Computed values

With HSE, we obtain for H at an interstitial site (H_i) in BaPdP2O8 (space group C2/m, monoclinic) (remark: further charges may be stable) a transition level above valence band (+1/0) of 1.68 eV and a transition level below conduction band (+1/0) of 0.92 eV. Calculations on Cl on O's site in Pd(IO3)2 (space group Pbca) (site 8c at 0.12 0.68 0.61) with HSE yield a transition level above valence band (+1/0) of 1.63 eV, a transition level below conduction band (+1/0) of 1.22 eV, a transition level above valence band (0/-1) of 1.81 eV and a transition level below conduction band (0/-1) of 1.04 eV. Calculations on interstitial H in Cu2In2SeS3 (space group C2) with HSE yield a transition level above valence band (+1/0) of 1.08 eV and a transition level below conduction band (+1/0) of 0.01 eV. With HSE, we obtain for a Li substitutional on Hg (Li_Hg) in AlHg2CuTe4 (space group Pmn21, orthorhombic) a transition level above valence band (0/-1) of 0.03 eV and a transition level below conduction band (0/-1) of 0.98 eV. With r2SCAN with HSE06 band edges, we obtain for a Se-site vacancy (V_Se) in Ag2PSe3 (space group P212121, orthorhombic) (Wyckoff position 4a (0.24, 0.2, 0.79)) a transition level above valence band (0/-2) of 1.29 eV and a transition level below conduction band (0/-2) of 0.58 eV. Calculations on a Ti-site vacancy (V_Ti) in Ti2CaO5 (space group Pbam, orthorhombic) (Wyck. 4e, frac. coords [0, 0, 0.24]) with r2SCAN with HSE06 band edges (remark: further charges may be stable) yield a transition level above valence band (0/-2) of 1.73 eV, a transition level below conduction band (0/-2) of 2.56 eV, a transition level above valence band (-2/-4) of 1.95 eV and a transition level below conduction band (-2/-4) of 2.34 eV. With r2SCAN with HSE06 band edges, we obtain for an O substitutional on N (O_N) in Ca3BN3 (space group P4/mmm, tetragonal) (on the 1c site with fractional coordinates (0.5, 0.5, 0)) a transition level above valence band (+1/0) of 1.30 eV and a transition level below conduction band (+1/0) of 0.02 eV. Calculations on a Te substitutional on Al (Te_Al) in a-Mg14.29Al28.57O57.14 (avg. over sites) with HSE (remark: this method failed its lab check; a learned potential made the glass) yield a transition level above valence band (+3/+2) of 1.43 eV, a transition level below conduction band (+3/+2) of 3.75 eV, a transition level above valence band (+2/+1) of 0.84 eV, a transition level below conduction band (+2/+1) of 4.33 eV, a transition level above valence band (+1/0) of 3.89 eV and a transition level below conduction band (+1/0) of 1.29 eV. Calculations on a Mn substitutional on Zr (Mn_Zr) in Zr2La2O7 (space group C2/m, monoclinic) with r2SCAN with HSE06 band edges yield a transition level above valence band (0/-1) of 2.83 eV, a transition level below conduction band (0/-1) of 2.80 eV, a transition level above valence band (-1/-2) of 3.67 eV and a transition level below conduction band (-1/-2) of 1.97 eV. With r2SCAN with HSE06 band edges, we obtain for a Se substitutional on As (Se_As) in Al2Ga2As2O9 (space group Pbam, orthorhombic) a transition level above valence band (+1/-1) of 2.98 eV, a transition level below conduction band (+1/-1) of 2.01 eV, a transition level above valence band (-1/-3) of 3.62 eV and a transition level below conduction band (-1/-3) of 1.38 eV. Calculations on N on P's site next to Te on P's site in zinc-blende GaP (space group F-43m) with r²SCAN (remark: the host may rearrange around N_P–Te_P(-1)) yield a transition level above valence band (+1/-1) of 1.57 eV. Calculations on an In self-interstitial (In_i) in delafossite InAgO2 (space group R-3m, rhombohedral) with HSE (remark: further charges may be stable) yield a transition level above valence band (+2/+1) of 0.42 eV, a transition level below conduction band (+2/+1) of 1.20 eV, a transition level above valence band (+1/0) of 1.56 eV and a transition level below conduction band (+1/0) of 0.06 eV. Calculations on a Sb substitutional on Te (Sb_Te) in α-GeTe (space group R3m, rhombohedral) with r2SCAN+rVV10 with HSE06 band edges yield a transition level above valence band (0/-1) of 0.00 eV and a transition level below conduction band (0/-1) of 0.72 eV. With r2SCAN with HSE06 band edges, we obtain for a B substitutional on Sn (B_Sn) in half-Heusler SnNiHf a transition level above valence band (0/-1) of 0.03 eV and a transition level below conduction band (0/-1) of 0.43 eV. Calculations on an Al substitutional on Hf (Al_Hf) in HfBaN2 (space group P4/nmm, tetragonal) with HSE yield a transition level above valence band (0/-1) of 0.66 eV and a transition level below conduction band (0/-1) of 1.63 eV. With DD-RSH-CAM, we obtain for C on O's site in alpha-Bi2O3 (space group P21/c) (site 4e at 0.28 0.2 0.21) (remark: further charges may be stable) a transition level above valence band (+4/+3) of 1.70 eV, a transition level below conduction band (+4/+3) of 2.19 eV, a transition level above valence band (+3/+2) of 2.01 eV, a transition level below conduction band (+3/+2) of 1.88 eV, a transition level above valence band (+2/-2) of 2.34 eV and a transition level below conduction band (+2/-2) of 1.55 eV.